The (0 1 0) facet of ordered GaP0.6As0.4 in Imm2 (9.8 Å thick film) was studied in hybrid DFT (HSE06), where its surface electron affinity χ equals 4.03 eV.

The (10-11) facet of strontium oxide in P6_3/mmc (14.9 Å thick film) was studied in DFT-PBEsol, where its surface electron affinity χ equals 2.62 eV. Experimentally, SrO (Fm-3m) has a surface electron affinity of 1 eV.

The (001) surface of Li3Ba2NbN4 in C2/c (14.3 Å film) was studied in optB88-vdW, where its surface electron affinity χ equals 1.72 eV.

Within hybrid DFT (HSE06), the (0 1 0) facet of LaCO in C2/m (outermost layer LaCO, subsurface LaCO, from the bulk band edges) is found to have a surface electron affinity χ of 1.24 eV.

The (11-20) surface of Pr3WO6(BO3) in P63 (ending in Pr over Pr and 2 O, from the bulk band edges) was studied in hybrid DFT (HSE06) (remark: 4f levels left out), where its surface electron affinity χ equals 1.12 eV.

The (01-11) facet of Ti2HfSr3O9 in P-3m1 (outermost layer Sr3O3, subsurface HfTi2O6, from the bulk band edges) was studied in DFT (r2SCAN), where its surface electron affinity χ equals 1.41 eV.

Within DFT (r2SCAN), the (1 1 2) facet of Ruddlesden–Popper Sn2Ba3O7 (outermost layer a half-occupied layer of BaO, subsurface Sn, from the bulk band edges) is found to have a surface electron affinity χ of 2.75 eV.

Within hybrid DFT (HSE06), the (1 1 0) facet of PtCoAgO4 in Imma (outermost layer a half-occupied layer of Ag, subsurface O, from the bulk band edges) is found to have a surface electron affinity χ of 3.63 eV.